First-principles data

## platinum cobalt nickel silicide (PtCo2NiSi8) (C2/m, #12)
DFT-PBEsol results
unit cell volume: 321.3 Å³
number of formula units Z: 2

## Ti6NbBi intermetallic (Amm2, #38)
PET-OMat-S (machine-learned potential) results
conventional cell volume (16 atoms): 292.7 Å³

## Pb2OFI (Cmme, #67)
SevenNet-0+D3(BJ) (machine-learned potential) results
unit-cell volume: 468.5 Å³
number of formula units Z: 4

## Mg2LiGaS4 (I-42m)
DFT-PBEsol results
volume of the unit cell: 340.0 Å³
number of atoms in the cell: 16

## TaPt4Ni4 intermetallic (I4/mmm, #139)
DFT-HSE06 results
remark: doubtful
cell volume V (Z = 2): 254.0 Å³

## Ba2MnCrP4O14 (P1)
SevenNet-0 (machine-learned potential) results
cell volume V: 305.5 Å³
number of formula units Z: 1

## Zn3Al2 intermetallic (I4/mmm, #139)
DFT-PBEsol results
unit-cell volume (Z = 2): 150.8 Å³

## Ti3Co3Al2 intermetallic (R32, #155)
DFT-HSE06 results
cell volume V (hexagonal axes, Z = 3): 319.3 Å³

## PbSeS (P4/mbm, #127)
DFT-PBEsol results
volume of the conventional unit cell: 294.6 Å³
number of formula units Z: 4

## InGaBAs3 (P3m1, #156)
PET-OMAD-S (machine-learned potential) results
volume of the conventional unit cell: 127.5 Å³
number of atoms in the cell: 6

## magnesium zinc oxide (MgZnO2) (R3m, #160)
PET-MAD-S 1.6 (machine-learned potential) results
unit cell volume (hexagonal axes): 141.8 Å³
number of formula units Z: 3
volume per atom: 11.81 Å³

## lanthanum mercury zirconium oxide (La2HgZrO6) (Pnnm, #58)
DFT-r2SCAN results
volume of the unit cell (Z = 2): 324.0 Å³